Computed values

Ti4Mn3Cu in P4/mmm was studied in r2SCAN + spin-orbit coupling, where its m_orb(Cu) for M ∥ c equals -0.001 μB and its orbital magnetic moment of copper with spins along the a axis equals 0.002 μB.
cubic LiTiCoH6 in F-43m was studied in r2SCAN + spin-orbit coupling, where its orbital magnetic moment of titanium with spins along the a axis equals -0.010 μB and its orbital magnetic moment of cobalt with spins along the a axis equals 0.016 μB.